Simulation summary

When CuAu-ordered GaAlAs2 [P-4m2] (-1.2% biaxial strain in the (110) plane) is calculated with PBEsol, the lowest optical phonon frequency at Γ (imaginary shown as negative) is 78.46 1/cm, the mean phonon thermal conductivity κph at a temperature of 300 K is 35.54 W/(m K), the basal-plane (⊥ c) lattice thermal conductivity at room temperature is 37.09 W/(m K), the lattice contribution to the c-axis thermal conductivity at room temperature is 32.44 W/(m K) and the mean phonon thermal conductivity κph at room temperature, excluding phonon-isotope scattering is 35.98 W/(m K). In experiments on unstrained Al0.5Ga0.5As (alloy, F-43m), the thermal conductivity is 11 W/(m K) (alloy).